Q: What does DFT-r2SCAN give for orthorhombic tricopper silicide [Pmmn]?
A: The ρ(300 K) is 6.2 micro-ohm cm.
As measured, Cu3Si (phase not stated) has a resistivity of 53 μΩ cm (film, 293 K).

Task: estimate the DFT-r2SCAN result for Ni3N [P6322].
Answer: ρ(300 K) 29.0 micro-ohm cm
As measured, Ni3N (hexagonal, P6322) has a resistivity of 75 μΩ cm.

Q: What does DFT-PBEsol give for SrIn2Ag3 [P6/mmm]?
A: The ρ(300 K) is 24.9 micro-ohm cm.

Task: estimate the DFT-PBEsol result for tetragonal Fe₃Co₄Al [P4/mmm].
Answer: ρ(300 K) 4.3 micro-ohm cm

Task: estimate the DFT-PBEsol result for tetragonal MgPd₂Ag [P4/mmm] (at the lattice parameters of MgPd₂Zn).
Answer: ρ(300 K) 2.8 micro-ohm cm

Task: estimate the DFT-r2SCAN result for hexagonal ErNiIn [P-62m].
Answer: ρ(300 K) 44.0 micro-ohm cm

Task: estimate the DFT-r2SCAN result for hexagonal ordered W₀.₂₅Mo₀.₇₅C [P-6m2].
Answer: ρ(300 K) 9.5 micro-ohm cm

Q: What does DFT-PBEsol give for rhombohedral BaGdO₂ [R-3m]?
A: The ρ(300 K) is 24.0 micro-ohm cm.

Task: estimate the DFT-r2SCAN result for Ba2PdCuP2 [P-6m2].
Answer: ρ(300 K) 32.0 micro-ohm cm

Q: What does DFT-r2SCAN give for monoclinic IrAl₃ [P2/c]?
A: The ρ(300 K) is 20.1 micro-ohm cm.

Task: estimate the DFT-r2SCAN result for orthorhombic ScPdGa [Pnma].
Answer: ρ(300 K) 39.0 micro-ohm cm

Q: What does DFT-r2SCAN give for hexagonal MoRu₂Ni [P-6m2] (at a pressure of 4.5 GPa)?
A: The ρ(300 K) is 26.7 micro-ohm cm.